BaSrSe2O6 (R-3) | rMS-RPBEl | unit cell volume (hexagonal axes, 30 atoms) 580.8 Å³ | volume per atom 19.36 Å³
ZrGaAuO4 (P1) | DFT-r2SCAN | unit cell volume (77 atoms) 995.6 Å³
CdMgLi4O4 (C2/m) | DFT-PBEsol | cell volume V 218.5 Å³ | number of atoms in the cell 20
RuRbBr3 (Pm-3m) | r²SCAN+rVV10 | unit cell volume 139.9 Å³ | number of formula units Z 1
FeMn (P-6m2) | MEAM (force field) | unit cell volume (2 atoms) 24.08 Å³
TlLa3 (Pm-3m) | DFT-PBE | volume of the conventional unit cell 131.3 Å³ | number of formula units Z 1 | volume per atom 32.83 Å³
Bi2YbO4I (P4/mmm) | DFT-r2SCAN | conventional cell volume (Z = 1) 147.9 Å³
Ru2O2IBr3 (P1) | rVV10 (remark: doubtful: it relaxed to a cell whose proportions differ from the given one's by over 8%) | cell volume V 176.8 Å³ | number of formula units Z 1
Al2ZrSi (I4/mmm) | DFT (LDA) | conventional cell volume (8 atoms) 129.5 Å³
NbCrInO7 (Pca2_1) | r²SCAN+rVV10 | cell volume 484.0 Å³ | number of atoms in the cell 40
Al4Sr (I4/mmm) | PET-OMat-S (machine-learned potential) | unit cell volume (Z = 2) 223.3 Å³
GaNaS2 (I4/mcm) | DFT-PBEsol | cell volume V 315.2 Å³ | number of formula units Z 4
ZnRh2O5 (Imm2) | DFT-r2SCAN | volume of the unit cell (16 atoms) 169.0 Å³
Al2Cu3Pt3 (Pmmm) | DFT-PBEsol | unit cell volume (Z = 1) 106.2 Å³ | volume per atom 13.28 Å³
L12 FePd3 | MACE-MPA-0 (machine-learned potential) | unit cell volume (4 atoms) 59.22 Å³
D019 YAl3 (P63/mmc) | HSE06+D3 | volume of the conventional unit cell (8 atoms) 148.5 Å³